| Formula | Symmetry | Method | Result |
|---|---|---|---|
| trigonal LiNbO$_3$ | - | LAK | unit cell volume (hexagonal axes, Z = 6) 330.5 Å³; volume per atom 11.02 Å³ |
| Li$_4$CaC$_{18}$As | P3m1 | r2SCAN | conventional cell volume (24 atoms) 243.8 Å³; volume per atom 10.16 Å³ |
| barium nickel bismuth oxide Ba$_4$NiBiO$_8$ | Cmmm | r2SCAN | unit cell volume (Z = 2) 448.5 Å³ |
| zirconium rhodium antimonide ZrRh$_8$Sb$_2$ | Immm | PBEsol | cell volume (Z = 2) 347.0 Å³ |
| HfTiN2O | I4mm | r2SCAN | unit cell volume (Z = 2) 156.8 Å³ |
| LaOBr | P4/nmm | r2SCAN | unit cell volume (Z = 2) 131.1 Å³; volume per atom 21.85 Å³ |
| lithium silver iron oxide LiAgFe$_2$O$_4$ | P2/m | PBE | unit-cell volume (8 atoms) 97.95 Å³ |
| yttrium nickel germanide Y$_3$Ni$_6$Ge$_2$ | Im$\bar{3}$m | r2SCAN | unit cell volume (44 atoms) 683.8 Å³; volume per atom 15.54 Å³ |
| iron vanadium selenide FeVSe$_4$ | P2$_1$/m | r2SCAN+rVV10 | volume of the conventional unit cell (Z = 2) 245.3 Å³ |
| GeBiTe$_3$ | R$\bar{3}$ | HSE06+D3(BJ) | unit cell volume (hexagonal axes) 937.3 Å³; number of atoms in the cell 30 |
| hafnium zirconium titanium selenide Hf$_2$ZrTiSe$_8$ | C2/m | HSE06+D3 | unit cell volume 614.5 Å³; number of atoms in the cell 24 |
| half-Heusler ScAuSn | F$\bar{4}$3m | r2SCAN | volume of the conventional unit cell (12 atoms) 269.9 Å³ |